TlCd2O2(BO3) [#55]; HSE06; computed least direct gap 1.85 eV; computed band gap with spin-orbit coupling 1.84 eV
TlHgCrF6 [P312]; HSE06; computed least direct gap 4.06 eV; computed band gap with spin-orbit coupling 3.95 eV
CsAmMo2O8 [Pccm]; HSE06; computed least direct gap 3.35 eV
TlHBr2 [#140]; HSE06; computed least direct gap 2.76 eV; computed band gap with spin-orbit coupling 2.51 eV; computed least direct gap with spin-orbit coupling 2.51 eV
Rb5NaAs2 [P63/mmc]; r2SCAN+rVV10; computed least direct gap 0.37 eV
NaLiMnO3 [#12]; HSE06; computed least direct gap 3.78 eV
NaNpBr5 [#15]; HSE06; computed least direct gap 2.83 eV
Mo4O11 [#7]; r2SCAN+U; computed least direct gap 0.39 eV
SrBi2O6 [P-31m]; HSE06; computed least direct gap 2.91 eV
NdN [Fm-3m]; r2SCAN+D4 (remark: 4f levels left out); computed least direct gap 0.19 eV
Ta3SeIBr6 [#156]; r2SCAN+rVV10; computed least direct gap 0.95 eV; computed band gap with spin-orbit coupling 0.95 eV
La2MoO4(SeO3)2 [P-1]; r2SCAN; computed least direct gap 3.66 eV